La2Au2Al3 [No. 12]; r2SCAN; La 5d PDOS per atom integrated over occupied states 2.3; occupied La 5d band centre relative to EF -2.15 eV; La 4f PDOS per atom integrated over occupied states 0.2; occupied La 4f band centre relative to EF -1.77 eV; Au 5d PDOS per atom integrated over occupied states 9.5; occupied Au 5d band centre relative to EF -5.20 eV
double perovskite Dy2NiMnO6; r2SCAN+U; O 2p PDOS per atom integrated over occupied states 5.0; centroid of the occupied O 2p PDOS (E_VBM = 0) -2.70 eV
CuPtSe4 [P2/m]; r2SCAN; Cu 3d PDOS per atom integrated over occupied states 9.6; occupied Cu 3d band centre relative to EF -3.24 eV; Pt 5d PDOS per atom integrated over occupied states 8.5; occupied Pt 5d band centre relative to EF -4.59 eV; Se 4p PDOS per atom integrated over occupied states 4.3; occupied Se 4p band centre relative to EF -4.03 eV
SrCu2As2 [No. 139]; r2SCAN; Cu 3d PDOS per atom integrated over occupied states 9.7; occupied Cu 3d band centre relative to EF -3.30 eV; As 4s PDOS per atom integrated over occupied states 1.7; occupied As 4s band centre relative to EF -11.48 eV; As 4p PDOS per atom integrated over occupied states 4.2; occupied As 4p band centre relative to EF -3.63 eV
Sr2Mg2Ag15 [No. 166]; r2SCAN; Ag 4d PDOS per atom integrated over occupied states 9.9; occupied Ag 4d band centre relative to EF -4.91 eV
C12H7Cl2NO6 [No. 7]; r2SCAN+rVV10; C 2p PDOS per atom integrated over occupied states 2.3; centroid of the occupied C 2p PDOS (E_VBM = 0) -5.96 eV; H 1s PDOS per atom integrated over occupied states 0.5; centroid of the occupied H 1s PDOS (E_VBM = 0) -7.22 eV; O 2p PDOS per atom integrated over occupied states 4.6; centroid of the occupied O 2p PDOS (E_VBM = 0) -4.49 eV
YZrW4 [F-43m]; r2SCAN; Y 4d PDOS per atom integrated over occupied states 2.2; occupied Y 4d band centre relative to EF -1.60 eV; Zr 4d PDOS per atom integrated over occupied states 2.9; occupied Zr 4d band centre relative to EF -1.36 eV; W 5d PDOS per atom integrated over occupied states 5.0; occupied W 5d band centre relative to EF -1.96 eV
Sc6Ni5Ga [No. 65]; r2SCAN; Ga 4p PDOS per atom integrated over occupied states 2.8; occupied Ga 4p band centre relative to EF -2.50 eV
ZrTi2Rh4As4 [No. 6]; r2SCAN; As 4s PDOS per atom integrated over occupied states 1.6; occupied As 4s band centre relative to EF -12.17 eV; As 4p PDOS per atom integrated over occupied states 3.6; occupied As 4p band centre relative to EF -4.40 eV
La2Pd6SbP [No. 59]; r2SCAN; La 5d PDOS per atom integrated over occupied states 1.8; occupied La 5d band centre relative to EF -2.95 eV; La 4f PDOS per atom integrated over occupied states 0.2; occupied La 4f band centre relative to EF -2.60 eV; Pd 4d PDOS per atom integrated over occupied states 9.3; occupied Pd 4d band centre relative to EF -3.44 eV
CsBaAsSe4 [No. 11]; r2SCAN+rVV10; Cs 5p PDOS per atom integrated over occupied states 6.0; centroid of the occupied Cs 5p PDOS (E_VBM = 0) -7.83 eV; Ba 5p PDOS per atom integrated over occupied states 6.0; centroid of the occupied Ba 5p PDOS (E_VBM = 0) -12.29 eV; As 4s PDOS per atom integrated over occupied states 1.5; centroid of the occupied As 4s PDOS (E_VBM = 0) -12.45 eV
Ba8CoTi3Si8O32 [No. 75]; r2SCAN+U; Ba 5p PDOS per atom integrated over occupied states 5.9; centroid of the occupied Ba 5p PDOS (E_VBM = 0) -10.21 eV; Co 3d PDOS per atom integrated over occupied states 6.7; centroid of the occupied Co 3d PDOS (E_VBM = 0) -4.85 eV; Ti 3d PDOS per atom integrated over occupied states 2.0; centroid of the occupied Ti 3d PDOS (E_VBM = 0) -2.54 eV
MgVO3 [No. 63]; r2SCAN+U; V 3d PDOS per atom integrated over occupied states 3.0; centroid of the occupied V 3d PDOS (E_VBM = 0) -3.44 eV; O 2p PDOS per atom integrated over occupied states 5.1; centroid of the occupied O 2p PDOS (E_VBM = 0) -3.88 eV
Pd5Sn7 [C2]; r2SCAN; Pd 4d PDOS per atom integrated over occupied states 9.3; occupied Pd 4d band centre relative to EF -3.67 eV; Sn 5s PDOS per atom integrated over occupied states 1.5; occupied Sn 5s band centre relative to EF -7.40 eV; Sn 5p PDOS per atom integrated over occupied states 2.5; occupied Sn 5p band centre relative to EF -3.50 eV
Ti3Mn2Cu [No. 123]; r2SCAN; Ti 3d PDOS per atom integrated over occupied states 3.0; occupied Ti 3d band centre relative to EF -1.75 eV; Mn 3d PDOS per atom integrated over occupied states 5.8; occupied Mn 3d band centre relative to EF -2.18 eV; Cu 3d PDOS per atom integrated over occupied states 9.6; occupied Cu 3d band centre relative to EF -3.57 eV
Y3IrIn3Si2 [P-62m]; r2SCAN; In 5p PDOS per atom integrated over occupied states 2.2; occupied In 5p band centre relative to EF -3.79 eV; Si 3p PDOS per atom integrated over occupied states 3.1; occupied Si 3p band centre relative to EF -3.09 eV
CrSn(PO4)2 [No. 11]; r2SCAN+U; Cr 3d PDOS per atom integrated over occupied states 4.4; centroid of the occupied Cr 3d PDOS (E_VBM = 0) -1.49 eV; Sn 5s PDOS per atom integrated over occupied states 0.6; centroid of the occupied Sn 5s PDOS (E_VBM = 0) -10.75 eV; Sn 5p PDOS per atom integrated over occupied states 0.9; centroid of the occupied Sn 5p PDOS (E_VBM = 0) -8.19 eV
AgSn [Cmcm]; r2SCAN; Ag 4d PDOS per atom integrated over occupied states 9.8; occupied Ag 4d band centre relative to EF -5.35 eV; Sn 5s PDOS per atom integrated over occupied states 1.8; occupied Sn 5s band centre relative to EF -6.92 eV; Sn 5p PDOS per atom integrated over occupied states 2.6; occupied Sn 5p band centre relative to EF -3.16 eV
Fe3Ni4Pt4 [No. 71]; r2SCAN; Fe 3d PDOS per atom integrated over occupied states 6.5; occupied Fe 3d band centre relative to EF -3.53 eV; Ni 3d PDOS per atom integrated over occupied states 8.8; occupied Ni 3d band centre relative to EF -2.09 eV; Pt 5d PDOS per atom integrated over occupied states 9.1; occupied Pt 5d band centre relative to EF -3.85 eV
CaAcAsTe [No. 160]; r2SCAN+rVV10; Ac 6d PDOS per atom integrated over occupied states 2.0; Ac 5f PDOS per atom integrated over occupied states 0.4; centroid of the occupied Ac 5f PDOS (E_VBM = 0) -2.14 eV; As 4s PDOS per atom integrated over occupied states 1.6; centroid of the occupied As 4s PDOS (E_VBM = 0) -8.95 eV; As 4p PDOS per atom integrated over occupied states 4.3
CsH3 [Cmcm]; r2SCAN; Cs 5p PDOS per atom integrated over occupied states 6.0; centroid of the occupied Cs 5p PDOS (E_VBM = 0) -8.41 eV; H 1s PDOS per atom integrated over occupied states 1.2; centroid of the occupied H 1s PDOS (E_VBM = 0) -3.98 eV
BaRhP [No. 64]; r2SCAN; Ba 5p PDOS per atom integrated over occupied states 6.0; occupied Ba 5p band centre relative to EF -13.87 eV; Rh 4d PDOS per atom integrated over occupied states 8.5; occupied Rh 4d band centre relative to EF -2.94 eV; P 3p PDOS per atom integrated over occupied states 4.0; occupied P 3p band centre relative to EF -3.64 eV
Cu2NiSnSe4 [No. 5]; r2SCAN; Sn 5p PDOS per atom integrated over occupied states 2.0; Se 4p PDOS per atom integrated over occupied states 4.7; occupied Se 4p band centre relative to EF -3.90 eV
Ca2PdZn [No. 11]; r2SCAN; Pd 4d PDOS per atom integrated over occupied states 9.7; occupied Pd 4d band centre relative to EF -3.05 eV; Zn 3d PDOS per atom integrated over occupied states 10; occupied Zn 3d band centre relative to EF -7.47 eV